AuScS2 [R-3m] was studied in r2SCAN, where its number of electrons in occupied 5d states per Au atom equals 9.6, its band center ε_5d − E_VBM of occupied Au states equals -2.76 eV, its number of electrons in occupied 3d states per Sc atom equals 1.6, its number of electrons in occupied 3p states per S atom equals 4.8 and its band center ε_3p − E_VBM of occupied S states equals -2.97 eV. As₂BaF₁₂ [Pm-3m, No. 221] was studied in r2SCAN, where its hull distance equals 57 meV/atom, its E_coh equals 3.90 eV per atom and its density equals 3.32 g/cm³. Within r2SCAN, LiCd2GaTe4 [I-4] is found to have a Hill shear modulus of 14.83 GPa, an isotropic Young's modulus in the Voigt–Reuss–Hill (VRH) scheme of 39.01 GPa, an elastic constant C11 of 48.18 GPa, an elastic constant C12 of 29.92 GPa and an elastic constant C13 of 28.30 GPa. BeCu₂SiTe₄ [I-42m, No. 121] was studied in Boltzmann equation in r2SCAN+rVV10, where its fraction of the phonon thermal conductivity carried by interband tunneling at 300 K (r2SCAN BTE) equals 0.53 %, its κ_L anisotropy (max/min) at 300 K from the r²SCAN phonon BTE equals 1.29, its lattice contribution to the thermal conductivity along the least conducting axis at 300 K, calculated by solving the BTE with the r²SCAN functional equals 12.27 W m⁻¹ K⁻¹, its r2SCAN BTE mode-averaged phonon linewidth normalized by frequency at 300 K equals 0.86 % and its isotropically averaged lattice contribution to the thermal conductivity at 300 K (vdW-corrected r2SCAN) equals 14.64 W m⁻¹ K⁻¹. Within r2SCAN+rVV10 with HSE06 band edges, P63/mmc InSe(0001) on Fm-3m CaO(100) is found to have a hole barrier from InSe into CaO of -0.205 eV and an electron barrier from CaO into InSe of -4.39 eV. Within HSE06, the Mg₄N₄Ti (001) surface [P-1, No. 2] (top layer a half layer of Mg, then N, from the bulk band edges) is found to have a VBM depth below vacuum of 4.66 eV. Within r2SCAN, Ga₃Li₂O₈Sb [P4₃32, No. 212] is found to have a self-trapping energy E_ST of a hole of 0.78 eV, a depth of the in-gap state of the self-trapped hole of 2.07 eV and a depth of the self-trapped hole level on O of 2.07 eV. Within PBEsol, Cu₂Ni [P-3m1, No. 164] (+1.5% uniaxial strain along [11-20]) is found to have an average volume per atom of 11.0 Å³/atom. CuGa₅Ir₆ [Cmmm, No. 65] was studied in r2SCAN, where its C44 equals 105 GPa, its C55 equals 109 GPa and its C66 equals 82.3 GPa. Within r2SCAN, CuIn₄Ir [P4/mmm, No. 123] is found to have a worst-axis ρ_0λ of 11.8 ×10⁻¹⁶ Ω m². the α-Ga₂O₃(0001)–Ni₂Ge interface was studied in r2SCAN, where its interfacial energy γ equals 0.58 J/m^2. Au₈Bi₃Ca [R3m, No. 160] was studied in r2SCAN, where its G-modulus equals 23.4 GPa, its E-modulus equals 65.1 GPa, its Poisson coefficient equals 0.39, its density equals 14.4 g/cm³, its bulk modulus B equals 101 GPa and its universal anisotropy factor A_U equals 0.19.